DFT results

YIr2Al2 (P4/nmm), 193Ir Mössbauer spectrum / r²SCAN / ⟨δ⟩ relative to Ir metal 1.10 mm/s
Fe<sub>13</sub>Ir<sub>3</sub> (#38), 193Ir Mössbauer effect / r²SCAN / ⟨δ⟩ relative to Ir metal 0.71 mm/s
Ca<sub>2</sub>Ir<sub>4</sub>ZnSi<sub>3</sub> (#115), 193Ir Mössbauer effect / r²SCAN / ⟨δ⟩ relative to Ir metal 0.74 mm/s
Ti5Ir6Zn (Immm), 193Ir Mössbauer spectrum / r²SCAN / ⟨δ⟩ relative to Ir metal 1.03 mm/s
Mg2Ir3PtSi4 (P-4m2), 193Ir Mössbauer spectrum / r²SCAN / ⟨δ⟩ relative to Ir metal 0.96 mm/s